Calculated properties

We ran Boltzmann equation in r2SCAN+rVV10 on Be$_2$CuGaTe$_4$ in I-42m and found that its fraction of the phonon thermal conductivity carried by interband tunneling at 300 K (r2SCAN BTE) is 0.32 %, its κ$_L$,max/κ$_L$,min at 300 K (r2SCAN, BTE) is 1.19, its 300 K lattice thermal conductivity (LTC) in the lowest-κ direction from r2SCAN Boltzmann transport calculations is 18.94 W/(m K), its average relative linewidth ⟨Γ/ω⟩ at 300 K from the r2SCAN phonon Boltzmann equation is 0.67 % and its directionally averaged lattice thermal conductivity κ$_L$ at 300 K from the r2SCAN phonon BTE is 21.34 W/(m K). We ran Boltzmann equation in r2SCAN on Mg3ZnTe4 in P-43m and found that its fraction of the phonon thermal conductivity carried by interband tunneling at 300 K (r2SCAN BTE) is 0.99 %, its κ$_L$,max/κ$_L$,min at 300 K (r2SCAN, BTE) is 1.00, its 300 K lattice thermal conductivity (LTC) in the lowest-κ direction from r2SCAN Boltzmann transport calculations is 11.65 W/(m K), its mean phonon Γ/ω (r2SCAN, 300 K) is 0.9 % and its directionally averaged lattice thermal conductivity κ$_L$ at 300 K from the r2SCAN phonon BTE is 11.65 W/(m K). When Sr2Bi2O2Te3 in C2/m is calculated with Boltzmann equation in r2SCAN+rVV10, the fraction of the phonon thermal conductivity carried by interband tunneling at 300 K (r2SCAN BTE) is 6.85 %, the κ$_L$,max/κ$_L$,min at 300 K (r2SCAN, BTE) is 2.98, the vdW-corrected r2SCAN phonon thermal conductivity κ$_{ph}$ in the direction of poorest heat conduction at 300 K is 0.83 W/(m K), the r2SCAN+vdW average phonon linewidth-to-frequency ratio at 300 K is 1.9 % and the directionally averaged lattice thermal conductivity κ$_L$ at 300 K from the r2SCAN phonon BTE is 1.58 W/(m K). When AsCuIn2Te2 in I-4m2 is calculated with Boltzmann equation in r2SCAN+rVV10, the fraction of the phonon thermal conductivity carried by interband tunneling at 300 K (r2SCAN BTE) is 0.90 %, the κ$_L$,max/κ$_L$,min at 300 K (r2SCAN, BTE) is 1.50, the 300 K lattice thermal conductivity (LTC) in the lowest-κ direction from r2SCAN Boltzmann transport calculations is 6.48 W/(m K), the average relative linewidth ⟨Γ/ω⟩ at 300 K from the r2SCAN phonon Boltzmann equation is 1.36 % and the isotropically averaged lattice contribution to the thermal conductivity at 300 K (vdW-corrected r2SCAN) is 8.7 W/(m K). When germanium(IV) sulfide (GeS$_2$) in Fd-3m is calculated with Boltzmann equation in r2SCAN, the fraction of the phonon thermal conductivity carried by interband tunneling at 300 K (r2SCAN BTE) is 7.33 %, the κ$_L$,max/κ$_L$,min at 300 K (r2SCAN, BTE) is 1.00, the 300 K lattice thermal conductivity (LTC) in the lowest-κ direction from r2SCAN Boltzmann transport calculations is 5.08 W/(m K), the average relative linewidth ⟨Γ/ω⟩ at 300 K from the r2SCAN phonon Boltzmann equation is 2.80 % and the average lattice thermal conductivity at 300 K (r2SCAN) is 5.08 W/(m K). When dilithium metasilicate (Li$_2$SiO$_3$) in Cmc2$_1$ is calculated with Boltzmann equation in r2SCAN, the fraction of the phonon thermal conductivity carried by interband tunneling at 300 K (r2SCAN BTE) is 3.48 %, the κ$_L$,max/κ$_L$,min at 300 K (r2SCAN, BTE) is 1.49, the 300 K lattice thermal conductivity (LTC) in the lowest-κ direction from r2SCAN Boltzmann transport calculations is 10.89 W/(m K), the average relative linewidth ⟨Γ/ω⟩ at 300 K from the r2SCAN phonon Boltzmann equation is 1.40 % and the average lattice thermal conductivity at 300 K (r2SCAN) is 13.26 W/(m K).